With r2SCAN with HSE06 band edges, we obtain for lanthanum on the calcium site in SnTiCa₂Si₂O₁₀ [No. 2] (growth conditions most conducive to defect formation) (remark: further charges may be stable) a ΔHf (EF = E_VBM + Eg/2) of -0.62 eV. With rev-vdW-DF2, we obtain for Sr₄Se₃ [No. 166] an average volume per atom of 34.8 Å3/atom. With r²SCAN, we obtain for Ga₈Ni₄Ca [No. 139] a Ca 3d contribution to N(EF) in states per eV per Ca atom of 0.31, a Ni 3d contribution to N(EF) in states per eV per Ni atom of 0.44, a Ga 4s contribution to N(EF) in states per eV per Ga atom of 0.043 and a Ga 4p contribution to N(EF) in states per eV per Ga atom of 0.18. Calculations on electrons in Cs2NiF6 [Fm-3m] with r2SCAN+U + spin-orbit coupling (remark: The electrons are so heavy that they may hop rather than move in bands, which the calculation assumes) yield a Seebeck coefficient S at room temperature and doping concentration 1e+18 cm⁻³ of -778 μV/K, a Seebeck coefficient S at room temperature and doping concentration 1e+19 cm⁻³ of -580 μV/K, a Seebeck coefficient S at room temperature and doping concentration 1e+20 cm⁻³ of -381 μV/K and a Seebeck coefficient S at room temperature and doping concentration 1e+21 cm⁻³ of -185 μV/K. With MACE-MPA-0 (machine-learned potential), we obtain for dicobalt silicide (Co₂Si) [No. 225] (remark: without LO-TO splitting) a highest-frequency Γ mode without LO–TO splitting of 354 cm-1. With r2SCAN+rVV10 with HSE06 band edges, we obtain for an interstitial hydrogen atom in AgRbSe₄ [No. 19] (growth conditions most conducive to defect formation) a ΔHf (EF = E_VBM + Eg/2) of 1.21 eV. With r2SCAN+rVV10, we obtain for PaAgCsTe₃ [No. 11] a Pa-projected spin moment magnitude from a calculation with spin-orbit coupling of 0.95 μB. Calculations on a neutral antimony-on-hafnium antisite defect (3-fold site) in Hf₃C₂Sb [No. 194] (relative to the pure elements, supercell of 48 atoms) with optB88-vdW (remark: doubtful: it includes the strain energy of another functional's geometry) yield a formation energy of 5.24 eV. With r2SCAN+rVV10, we obtain for Pd₂ZrBaSb₂ [No. 164] a compression modulus of 77 GPa. Calculations on C₁₃H₉F₂NO [No. 2] with r2SCAN+rVV10 shifted to the HSE06 gap yield a long-wavelength refractive index of 1.83, an ε∞ of 3.34, a refractive index at 589 nm of 1.89, an optical anisotropy Δn in the long-wavelength limit of 0.447, a birefringence Δn at 589 nm of 0.521 and an Abbe value of 18. With r²SCAN, we obtain for Ca4HfTa3N8 [R-3m] a NN Ta–N separation of 2.17 Å, a NN Hf–N separation of 2.21 Å and a NN Ca–N separation of 2.41 Å. Calculations on Pb₂TlNaI₆ [No. 146] with r2SCAN+rVV10 yield a thallium 6s occupation number per atom of 2.0, a VBM-referenced center of mass of the occupied Tl 6s partial DOS of -3.89 eV, a thallium 6p occupation number per atom of 1.0, a lead 6s occupation number per atom of 2.0, a VBM-referenced center of mass of the occupied Pb 6s partial DOS of -7.13 eV and a lead 6p occupation number per atom of 1.6. With r²SCAN, we obtain for Pt₂RuLa₃ [No. 123] a perceptual lightness L* of 79, a CIE 1976 a* coordinate of -3, a b* value of 5 and a C* of 6. Calculations on Ho2Au2In [P4/mbm] with r²SCAN yield an average Bader volume of Ho of 16.3 Å³, an average Bader volume of Au of 27.2 Å³ and an average Bader volume of In of 27.3 Å³. With r²SCAN, we obtain for PdY₂Ge [No. 11] an elastic constant C11 of 141 GPa, an elastic constant C12 of 63.9 GPa, an elastic constant C13 of 49.2 GPa, an elastic constant C22 of 136 GPa, an elastic constant C23 of 74.0 GPa and an elastic constant C33 of 129 GPa. Calculations on RaAg2SnS4 [I222] with r2SCAN+rVV10 yield an electron DOS effective mass of 0.31 m_e, an effective conduction band density of states (300 K) of 4.3e+18 cm^-3, an energy of the next conduction band above the lowest one of 1.65 eV, a hole effective mass mh* of 0.50 m_e, a density of states effective mass of holes of 0.50 m_e and an effective density of states in the valence band at room temperature of 8.9e+18 cm^-3. Calculations on Zn₂Ni₃Ca [No. 65] (spin-orbit: if heavy) with phonons alone in r2SCAN, at 300 K yield a phonon-limited electrical resistivity at room temperature (r2SCAN, including any spin-orbit correction) of 13.28 μΩ·cm and a r2SCAN electron mean free path at room temperature, including any spin-orbit correction of 13.5 nm. Calculations on InPr₂Ge₂ [No. 127] with r²SCAN yield an electron-phonon coupling parameter λep of 0.51, a share of the total EPC constant due to the three lowest-frequency phonon branches of 19 %, a superconducting Tc without 4f moments of 0.92 K, an anisotropic superconducting Tc neglecting 4f magnetic moments of 1.0 K, a McMillan estimate of Tc with the 4f electrons treated as non-magnetic of 1.1 K and a superconducting Tc^AD with 4f magnetism ignored of 1.1 K. Calculations on ZrSn₄S₉Te [No. 156] with rVV10 yield a compression modulus of 33 GPa. Calculations on Al₅Sb₃Te₃ [No. 25] with HSE06 + spin-orbit coupling yield an undoped thermopower S at 900 K with relaxation time inversely proportional to the DOS of -308 μV/K. Calculations on vysotskite (palladium(II) sulfide) with r2SCAN + spin-orbit coupling (remark: The undoped crystal's own electrons and holes change the coefficient by 10 μV/K or more up to 10¹⁹ per cm³ at 300 K, up to 10²⁰ at 600 K and up to 10²¹ at 900 K, and the second set's often at heavier doping and lower temperature too. Those values, of which some even have their sign reversed, hang on the gap, and on giving electrons and holes the same relaxation time. r2SCAN usually makes a gap too narrow. HSE06 gives these bands a gap of 0.87 eV) yield an intrinsic σ/τ at room temperature of 0.11 ×10¹⁸ per Ω m s, an intrinsic σ/τ at 600 K of 1.5 ×10¹⁸ per Ω m s and an intrinsic σ/τ at 900 K of 4.4 ×10¹⁸ per Ω m s. With r²SCAN, we obtain for NbPt6In [P4/mmm] a niobium 4d occupation number per atom of 4.0, a Nb 4d-band center vs. EF (occupied states) of -4.23 eV, a platinum 5d occupation number per atom of 9.0, a Pt 5d-band center vs. EF (occupied states) of -3.80 eV, an indium 5s occupation number per atom of 1.2 and an In 5s-band center vs. EF (occupied states) of -6.77 eV. With r2SCAN + spin-orbit coupling, we obtain for CuMoTeO6 [P21212] a mL(Cu) with spins along the c direction of 0.034 μB and an orbital moment of Cu for a-axis magnetisation of 0.052 μB. Calculations on Ga₄Zn₃AgLa₂ [No. 115] with r²SCAN yield a modulus of rigidity (G) of 44.4 GPa, a Young's modulus E of 112 GPa, a Poisson's ratio of 0.27, a mass per unit volume of 7.18 g/cm³, a bulk modulus of elasticity of 80.2 GPa and an elastic anisotropy (universal index) of 0.25. Calculations on Ir₃NiLa₂Ge₄ [No. 115] with r²SCAN yield an average Bader charge of La of 1.62 e, an average Bader charge of Ni of -0.11 e, an average Bader charge of Ir of -1.23 e and an average Bader charge of Ge of 0.14 e. Calculations on NiCa₂TeO₆ [No. 14] with r2SCAN+U yield a maximum local magnetic moment of 1.71 μB, a magnetization of 0.00 T and a ferromagnetic stabilization energy relative to the lowest competing magnetic order of -5 meV per magnetic atom. With PET-OMAD-S (machine-learned potential), we obtain for Sr₂SeTe [No. 123] a ΔE (vs. R3̄m phase) of 25.59 meV/atom. With HSE06+BSE, we obtain for germyl chloride (GeH₃Cl) [No. 36] (at 1 gigapascals) an EB of the lowest-lying direct exciton of 1.131 eV, an E_opt (first bright exciton) of 5.050 eV and a real part of the complex refractive index at 589 nm with excitonic effects of 1.879. With r2SCAN+rVV10, we obtain for Bi₆Sn₂Sr₅ [No. 55] a formation energy per atom of -0.80 eV/atom. With GGA-PBEsol, we obtain for SrB₂Se₄ [No. 66] a compression modulus of 40 GPa. With r2SCAN+rVV10, we obtain for the tetragonal Mo₂B (101)/hexagonal NbB₂ (101̄1) interface a work of interfacial separation of 4.34 J/m^2, a shortest interfacial contact distance of 2.17 Å and a contact potential difference of -0.33 eV. Calculations on Ni₁₀ZrSr [No. 47] with r²SCAN yield a site-projected magnetic moment of Sr of -0.04 μB and a site-projected magnetic moment of Zr of -0.13 μB.